Calculated properties

EuGdAlO4 (space group I4mm) | r2SCAN | energy above the hull (EAH) 6 meV atom⁻¹ | cohesive energy per atom 6.44 eV/atom | DOS(EF) 0.08 per eV per atom | unrenormalized Sommerfeld coefficient γ0 1.26 mJ/(mol K²) | density 7.97 g/cm3
ordered Zr0.5Ti0.5Fe2 (space group F-43m) | r2SCAN | energy above the hull (EAH) 0.0 meV atom⁻¹ | cohesive energy per atom 5.05 eV/atom | DOS(EF) 0.66 per eV per atom | unrenormalized Sommerfeld coefficient γ0 4.65 mJ/(mol K²) | density 7.11 g/cm3
Y3CSb (space group Cmcm) | r2SCAN | energy above the hull (EAH) 0.0 meV atom⁻¹ | cohesive energy per atom 5.34 eV/atom | DOS(EF) 0.65 per eV per atom | unrenormalized Sommerfeld coefficient γ0 7.65 mJ/(mol K²) | density 5.62 g/cm3 | heat of formation with spin-orbit effects included -0.835 eV/atom
Pt2InS3 (space group P-3m1) | r2SCAN | energy above the hull (EAH) 95 meV atom⁻¹ | cohesive energy per atom 4.30 eV/atom | DOS(EF) 0.26 per eV per atom | unrenormalized Sommerfeld coefficient γ0 3.66 mJ/(mol K²) | density 8.53 g/cm3 | heat of formation with spin-orbit effects included -0.518 eV/atom
AuFeLa4 (space group C2/c) | r2SCAN | energy above the hull (EAH) 101 meV atom⁻¹ | cohesive energy per atom 4.18 eV/atom | DOS(EF) 0.89 per eV per atom | unrenormalized Sommerfeld coefficient γ0 12.54 mJ/(mol K²) | density 7.49 g/cm3 | heat of formation with spin-orbit effects included -0.224 eV/atom
Y2Co3Ga9 (space group Cmcm) | r2SCAN | energy above the hull (EAH) 0.0 meV atom⁻¹ | cohesive energy per atom 3.88 eV/atom | DOS(EF) 0.35 per eV per atom | unrenormalized Sommerfeld coefficient γ0 11.6 mJ/(mol K²) | density 7.56 g/cm3
SnAl3Pt4Y2 (space group P-4m2) | r2SCAN | energy above the hull (EAH) 69 meV atom⁻¹ | cohesive energy per atom 5.62 eV/atom | DOS(EF) 0.43 per eV per atom | unrenormalized Sommerfeld coefficient γ0 10.2 mJ/(mol K²) | density 10.15 g/cm3 | heat of formation with spin-orbit effects included -1.106 eV/atom
AgMg5Y4 (space group C2/m) | r2SCAN | energy above the hull (EAH) 48 meV atom⁻¹ | cohesive energy per atom 2.90 eV/atom | DOS(EF) 0.72 per eV per atom | unrenormalized Sommerfeld coefficient γ0 17.0 mJ/(mol K²) | density 3.76 g/cm3
AuAg5Ba8 (space group I-4) | r2SCAN | energy above the hull (EAH) 39 meV atom⁻¹ | cohesive energy per atom 2.71 eV/atom | DOS(EF) 0.99 per eV per atom | unrenormalized Sommerfeld coefficient γ0 32.8 mJ/(mol K²) | density 5.58 g/cm3 | heat of formation with spin-orbit effects included -0.275 eV/atom
LaY2Te3 (space group Immm) | r2SCAN+rVV10 | energy above the hull (EAH) 31 meV atom⁻¹ | cohesive energy per atom 5.04 eV/atom | DOS(EF) 0.60 per eV per atom | unrenormalized Sommerfeld coefficient γ0 8.58 mJ/(mol K²) | density 6.34 g/cm3 | heat of formation with spin-orbit effects included -1.627 eV/atom
AgAu5Zn (space group P4/mmm) | r2SCAN | energy above the hull (EAH) 33 meV atom⁻¹ | cohesive energy per atom 3.15 eV/atom | DOS(EF) 0.29 per eV per atom | unrenormalized Sommerfeld coefficient γ0 4.83 mJ/(mol K²) | density 15.42 g/cm3 | heat of formation with spin-orbit effects included -0.080 eV/atom
Ru5Sc3Si2 (space group P4/mbm) | r2SCAN | energy above the hull (EAH) 17 meV atom⁻¹ | cohesive energy per atom 5.98 eV/atom | DOS(EF) 0.72 per eV per atom | unrenormalized Sommerfeld coefficient γ0 16.9 mJ/(mol K²) | density 7.50 g/cm3